Computed values

Within r2SCAN+rVV10, C8H12O2 (space group P21) is found to have a gap slope with pressure of -35.2 meV/GPa, a calculated gap slope with log volume of 0.42 eV, a calculated least direct gap slope with log volume of 0.43 eV and a hydrostatic bulk modulus of 12.0 GPa.
A random alloy of Sc1.5Gd0.5O3 (space group Ia-3) was studied in r²SCAN, where its mean sizes of spin moments in atomic spheres (Gd) equals 6.82 μB.